First-principles data

crystal & space group & method & result \\
\hline
Au5Ge2Sb2 & C2/m & r2SCAN & n(Sb 5s) per atom summed over filled states 1.8; DOS-weighted average of E − EF over occupied Sb 5s states -9.36 eV; n(Sb 5p) per atom summed over filled states 3.4; DOS-weighted average of E − EF over occupied Sb 5p states -3.43 eV \\
CaRh₂Al₈ & Pbam & r2SCAN & n(Rh 4d) per atom summed over filled states 8.5; DOS-weighted average of E − EF over occupied Rh 4d states -3.72 eV; n(Al 3p) per atom summed over filled states 2.2; DOS-weighted average of E − EF over occupied Al 3p states -3.71 eV \\
Co2O3F & Cmce & r2SCAN+U & n(Co 3d) per atom summed over filled states 6.8; DOS-weighted average of E − E_VBM over occupied Co 3d states -5.01 eV; n(O 2p) per atom summed over filled states 4.9; DOS-weighted average of E − E_VBM over occupied O 2p states -3.49 eV; n(F 2p) per atom summed over filled states 5.7; DOS-weighted average of E − E_VBM over occupied F 2p states -4.41 eV \\
Zr₆PdIn₂ & P-62m & r2SCAN & n(Zr 4d) per atom summed over filled states 3.0; DOS-weighted average of E − EF over occupied Zr 4d states -1.36 eV; n(Pd 4d) per atom summed over filled states 9.1; DOS-weighted average of E − EF over occupied Pd 4d states -4.23 eV; n(In 5s) per atom summed over filled states 1.2; DOS-weighted average of E − EF over occupied In 5s states -5.82 eV \\
ScMgIn & P6₃/mmc & r2SCAN & n(Sc 3d) per atom summed over filled states 1.9; DOS-weighted average of E − EF over occupied Sc 3d states -1.17 eV; n(In 5s) per atom summed over filled states 1.4; DOS-weighted average of E − EF over occupied In 5s states -5.82 eV; n(In 5p) per atom summed over filled states 3.3; DOS-weighted average of E − EF over occupied In 5p states -2.00 eV \\
NiPd₂Ga₈ & C2/m & r2SCAN & n(Ni 3d) per atom summed over filled states 8.9; DOS-weighted average of E − EF over occupied Ni 3d states -2.54 eV; n(Pd 4d) per atom summed over filled states 9.2; DOS-weighted average of E − EF over occupied Pd 4d states -3.95 eV; n(Ga 4s) per atom summed over filled states 1.1; DOS-weighted average of E − EF over occupied Ga 4s states -6.42 eV \\
Rb₃P₂Cl₉ & P-3m1 & r2SCAN+rVV10 & n(Rb 4p) per atom summed over filled states 6.0; DOS-weighted average of E − E_VBM over occupied Rb 4p states -10.41 eV; n(P 3p) per atom summed over filled states 2.3; n(Cl 3p) per atom summed over filled states 5.4; DOS-weighted average of E − E_VBM over occupied Cl 3p states -3.34 eV \\
La₄ScAg & P4/mmm & r2SCAN & n(La 5d) per atom summed over filled states 2.4; DOS-weighted average of E − EF over occupied La 5d states -1.02 eV; n(La 4f) per atom summed over filled states 0.1; DOS-weighted average of E − EF over occupied La 4f states -0.71 eV; n(Sc 3d) per atom summed over filled states 1.6; DOS-weighted average of E − EF over occupied Sc 3d states -0.74 eV \\
Y₆SnSe₃S₂ & C2/m & r2SCAN & n(Y 4d) per atom summed over filled states 2.1; n(Sn 5s) per atom summed over filled states 1.3; DOS-weighted average of E − EF over occupied Sn 5s states -7.75 eV; n(Sn 5p) per atom summed over filled states 3.2; DOS-weighted average of E − EF over occupied Sn 5p states -2.01 eV; n(Se 4p) per atom summed over filled states 4.7 \\
RbLaMo₂O₈ & P4/nnc & r2SCAN & n(Rb 4p) per atom summed over filled states 6.0; DOS-weighted average of E − E_VBM over occupied Rb 4p states -8.45 eV; n(La 5d) per atom summed over filled states 1.0; DOS-weighted average of E − E_VBM over occupied La 5d states -2.72 eV; n(La 4f) per atom summed over filled states 0.2; DOS-weighted average of E − E_VBM over occupied La 4f states -1.69 eV \\
Zr₃Fe₄As₄ & Pm & r2SCAN & n(As 4p) per atom summed over filled states 3.8; DOS-weighted average of E − EF over occupied As 4p states -4.21 eV \\
CaSbTe₂F & P4/nmm & r2SCAN+rVV10 & n(Sb 5s) per atom summed over filled states 1.9; DOS-weighted average of E − EF over occupied Sb 5s states -9.38 eV; n(Sb 5p) per atom summed over filled states 2.7; DOS-weighted average of E − EF over occupied Sb 5p states -3.96 eV; n(Te 5s) per atom summed over filled states 1.8; DOS-weighted average of E − EF over occupied Te 5s states -11.14 eV \\